First-principles data

Crystal & Symmetry & Functional & Result \\
\hline
PbHfO3 & P4mm & optB88-vdW & conventional cell volume 72.38 Å³; number of atoms in the cell 5; volume per atom 14.48 Å³ \\
HfTiGe & R3m & DFT-PBEsol & conventional cell volume (hexagonal axes, Z = 3) 173.1 Å³ \\
Pb3GeO4 & I-43m & DFT-r2SCAN & conventional cell volume 283.0 Å³; number of atoms in the cell 16 \\
CoRu2S6 & Pca21 & r2SCAN+rVV10 & conventional cell volume 1046 Å³; number of atoms in the cell 72 \\